Simulation summary

According to r2SCAN, InNb6Sb(100) (Pm-3) (Nb2Sb-terminated, with Nb beneath and, on the other side, Nb-terminated, with Nb2In beneath) has a mean surface energy γ of 2.07 J/m2 and a mean direction-averaged surface stress (tensile positive) of 2.5 N/m.
At the r2SCAN level, BFe3Mn3P2 (P-62m) shows a shear modulus G of 119 GPa and a modulus of elasticity of 297 GPa.
According to PET-OMat-S (machine-learned potential), AlCo2Fe2 (R-3m) has a frequency of the lowest Γ-point optical mode (negative values denote imaginary frequencies) of 197.6 cm⁻¹.
At the r2SCAN level, Ir2La2P3Pt2 (I-4m2) shows a volume of 18.3 Å3/atom.
At the HSE06 level, LiCoP2O7 (P21) shows a largest unsigned sphere-projected magnetic moment among cobalt sites of 3.13 μ_B and a largest unsigned sphere-projected magnetic moment among oxygen sites of 0.13 μ_B.
According to r²SCAN+U, AgBr8NpTl2 (P2/m) has a Bader volume averaged over Tl sites of 31.1 Å3, a Bader volume averaged over Ag sites of 19.6 Å3, a Bader volume averaged over Np sites of 19.8 Å3 and a Bader volume averaged over Br sites of 39.5 Å3.
At the r2SCAN level, BaRu3Ge6 (Cmcm) shows a Drude plasma frequency of 2.57 eV, a √⟨v_F²⟩ of 3.75 ×10⁵ m/s, a bulk resistivity × electron mean free path of 33.8 ×10⁻¹⁶ Ω m², a lowest plasma frequency ω_p of 0.62 eV, a maximum plasma frequency of 3.63 eV and a ρλ product along the best axis of 16.6 ×10⁻¹⁶ Ω m².
At the Boltzmann equation in r²SCAN level, sellaite (magnesium difluoride) shows a fractional contribution of intermode tunnelling to κ_ph at room temperature from the phonon Boltzmann equation in r2SCAN of 2.00 %, a lattice thermal conductivity anisotropy ratio κ_max/κ_min at room temperature (BTE, r2SCAN) of 1.60, a lowest principal lattice thermal conductivity at room temperature from the phonon Boltzmann equation with r2SCAN force constants of 18.68 W/m-K, an average phonon broadening relative to mode frequency at room temperature from the BTE with the r2SCAN functional of 1.20 % and an average lattice thermal conductivity at room temperature (r2SCAN) of 22.4 W/m-K. As measured, it has a thermal conductivity of 0.151 W/(cm K) (293 K).